When Rb3AsSe4 in Pnma is calculated with r²SCAN+rVV10 shifted to the HSE06 gap, the refractive index along the a axis at 589 nm is 2.39, the refractive index n along [010] at λ = 589 nm is 2.37 and the index of refraction along c at a wavelength of 589 nm is 2.22. When WCs2Cl4F2 in C2/m is calculated with r²SCAN+U+rVV10 shifted to the HSE06 gap, the n(589 nm) at 50° from the a axis is 1.74, the n at 589 nm along the indicatrix axis 40° from the crystallographic c axis is 1.87 and the refractive index n at 10° from [010] (λ = 589 nm) is 1.89.